DFT results

compound & symmetry & system & functional & result \\
\hline
SnGeO$_{2}$ & Pc & +1% (010) biaxial strain & HSE06+BSE & median energy of optical excitations 4.266 eV \\
KBaHgSb & P4/nmm & - & PBEsol & median energy of optical excitations 1.747 eV; energy relative to the ordered F$\bar{4}$3m structure 16.02 meV per atom \\